First-principles data

With r2SCAN+U+rVV10 shifted to the HSE06 gap, we obtain for TlCrSnCl6 (P312) a theoretical absorption edge offset above Eg of 0.08 eV, a direct absorption edge (α = 10 μm⁻¹) of 3.59 eV, an absorption coefficient at 589 nm from direct transitions of 0.00 per μm and a maximum theoretical PV efficiency for a 0.5-micrometer-thick absorber (direct absorption only) of 6.5 %.